Hg3AsS4Cl in P63mc by vdW-DF2 => volume of the unit cell 503.1 Å³, number of atoms in the cell 18
SnAlY2Si2 in C2/m, #12 by PET-OMat-S (machine-learned potential) => cell volume V (Z = 2) 255.2 Å³, volume per atom 21.26 Å³
Ni2CaSiAs in I4mm, #107 by r²SCAN+rVV10 => unit-cell volume (Z = 2) 154.9 Å³
L10 iron platinum in P4/mmm, #123 by EAM (force field) => volume of the conventional unit cell 25.69 Å³, number of atoms in the cell 2